* cubic perovskite PbMoO3 [Pm-3m]: DFT (PBE) unit cell volume 64.92 Å³, number of atoms in the cell 5, volume per atom 12.98 Å³
* SmPdSb [P63/mmc]: r2SCAN meta-GGA cell volume V (Z = 2) 142.2 Å³, volume per atom 23.70 Å³
* Na2BaSi2O6 [P21]: r2SCAN meta-GGA cell volume V 309.3 Å³, number of atoms in the cell 22
* TaVSbTe6 [P-1]: r2SCAN+rVV10 unit cell volume (36 atoms) 1046 Å³